| formula | space group | case | functional | remark | result |
|---|---|---|---|---|---|
| CoVO4 | Cmcm | at 600 K | r2SCAN+U | - | frequency at which the normalised accumulated lattice thermal conductivity reaches 50% 103 1/cm; frequency at which the normalised accumulated lattice thermal conductivity reaches 90% 283 1/cm |
| BiAuO$_2$ | P2$_1$/m | for T = 300 K | r2SCAN+rVV10 | - | cutoff frequency for 50% of the phonon heat transport in 100 nm grains 46 1/cm; cutoff frequency for 90% of the phonon heat transport in 100 nm grains 218 1/cm |
| Pb$_2$YPaS$_6$ | R3 | - | r2SCAN+rVV10 | - | energy above hull (E$_{hull}$) 28 meV per atom; cohesive energy per atom 5.06 eV atom⁻¹; ρ 5.73 g/cm^3; heat of formation with spin-orbit effects included -1.422 eV atom⁻¹ |
| La$_6$Mg$_2$CoN | I4/m | - | r²SCAN | - | absolute value of the nuclear quadrupole coupling constant of cobalt 57.1 MHz; highest Co NQR frequency 12.2 MHz; N-site V$_{zz}$ 1.70 ×10²¹ V/m²; η$_Q$(N) 0.00; absolute value of the nuclear quadrupole coupling constant of nitrogen 0.842 MHz; highest N NQR frequency 0.631 MHz |
| LaTe (100)/MgWO$_4$ (11$\bar{1}$) interface | - | - | r2SCAN+rVV10 with HSE06 band edges | this method failed a lab check: a barrier's change between two metals on one substrate | electron Schottky barrier 0.272 eV; hole Schottky barrier 4.54 eV |
| Ga$_2$Al$_2$B$_3$P$_7$ | Imm2 | - | PBEsol | - | lowest zone-centre optic mode frequency (negative when imaginary) 81.93 1/cm |
| TaFeCoGa | F$\bar{4}$3m | (100) slab, half a plane of FeCo termination above TaGa | r²SCAN | - | WF 4.21 eV |
| La2MgTiO6 | P21/c | - | r²SCAN | - | 1D u$_{rms}$(La) at 0 K 0.034 Å; 1D u$_{rms}$(Mg) at 0 K 0.047 Å; 1D u$_{rms}$(Ti) at 0 K 0.038 Å; 1D u$_{rms}$(O) at 0 K 0.057 Å |
| Cr$_2$SiOSe$_4$ | P3m1 | - | r2SCAN+rVV10 | the magnetic order is undecided | largest atomic magnetic moment 2.94 μ_B; magnetisation μ$_{0M}$ 0.12 T; magnitude of the spin polarisation of the Fermi-level density of states 58 %; energy change from FM to the most stable non-FM ordering -3 meV per magnetic atom |
| CaPdIrO6 | P-31c | at 300 K | r²SCAN | - | cutoff frequency for 50% of the phonon heat transport in 100 nm grains 95 1/cm; cutoff frequency for 90% of the phonon heat transport in 100 nm grains 177 1/cm |
| AgZn$_2$PuO$_6$ | P1 | - | r2SCAN+U | - | number of 5f electrons per plutonium atom in filled states 4.8; mean energy of the filled plutonium 5f states measured from the valence band edge -2.38 eV; number of 2p electrons per oxygen atom in filled states 4.8; mean energy of the filled oxygen 2p states measured from the valence band edge -3.35 eV |
| Gd$_3$Ni$_5$Al$_{19}$ | Cmcm | - | r²SCAN | - | magnetic moment 0.00 Bohr magnetons per atom |
| Ag$_2$MgGeO$_4$ | I$\bar{4}$ | Mg monovacancy (V$_{Mg}$), chemical potentials set by the host's decomposition products | r2SCAN with HSE06 band edges | - | E$_{form}$ at the VBM (q = +2) 2.77 eV; E$_{form}$ at the VBM (q = -1) 3.23 eV; E$_{form}$ at the VBM (q = -2) 4.92 eV |
| CsGaSn$_2$F$_8$ | P$\bar{1}$ | - | r²SCAN | - | m$_e$* (5° from c*) 0.37 m₀; m$_e$* at 12° from [1$\bar{1}$0] 1.7 m₀; m$_e$* at 14° from [110] 2.2 m₀ |
| Ca$_3$Al$_2$Ge$_4$ | C2/m | - | r²SCAN | - | volume per atom 22.2 Å3/atom |
| LiBF$_4$ | P3$_1$21 | conduction-band electrons | r2SCAN + spin-orbit coupling | - | S at carrier concentration 1e+18 cm⁻³ and T = 300 K -449 uV/K; S at carrier concentration 1e+19 cm⁻³ and T = 300 K -255 uV/K; S at carrier concentration 1e+20 cm⁻³ and T = 300 K -93 uV/K; S at carrier concentration 1e+21 cm⁻³ and T = 300 K -21 uV/K |
| CoAu$_4$Cu$_5$ | P3m1 | - | r²SCAN | - | ρ 13.48 g/cm^3; average nearest-neighbour interatomic distance 2.613 Å; unit-cell parameter a 2.751 Å; unit cell dimension c 21.88 Å; average Au-site bond length (12 nearest neighbors) 2.826 Å |
| NdCuW$_2$O$_8$ | P$\bar{1}$ | ($\bar{1}$11) slab, O termination above O and O | r²SCAN | - | γ$_{surf}$ 0.53 J/m² |
| MoSe$_2$ monolayer on an In (001) electrode | - | - | r2SCAN+rVV10 | - | unrelaxed W$_{sep}$ 0.413 J/m²; equilibrium interlayer distance d$_{eq}$ 3.24 Å; work function Φ of the contact 4.06 eV; shift of the vacuum level caused by the 2D overlayer 0.302 eV |
| MgHgSi2P4 | I-4 | Li on Hg's site | HSE06 | - | acceptor level (0/1-) above E$_v$ 0.04 eV; acceptor level (0/1-) below E$_c$ 2.15 eV |
| Eu(SO4)(OH) | P21/c | - | r²SCAN | - | B$_0$ 80 GPa |
| PtHfTeSe$_6$ | P3m1 | - | r2SCAN+rVV10 | - | volume per atom 24.4 Å3/atom |
| CaHfAs$_2$ | R$\bar{3}$m | - | r²SCAN | - | abs. cross section per particle volume (small sphere in water, 400–700 nm) 17 μm²/μm³; abs. cross section per particle volume (small sphere in water, 700–1350 nm) 3.1 μm²/μm³ |
| WSe2 | C2/m | - | r2SCAN+rVV10 | - | mean Bader basin volume V$_{Bader}$ of W 13.8 Å3; mean Bader basin volume V$_{Bader}$ of Se 25.3 Å3 |